DFT-r2SCAN run on CuO in P6222 finished: total magnetic moment per formula unit = 0.00 μB
vdW-DF2 run on GdPdBi in F-43m (remark: in its own antiferromagnetic order) finished: total magnetic moment per formula unit = 0.00 μB
DFT-PBE run on K3SbS3 in R3c finished: total magnetic moment per formula unit = 0.00 μB
LDA+U run on DyIrSi3 in I4mm (remark: other calculations of this phase find no net moment) finished: total magnetic moment per formula unit = 4.98 μB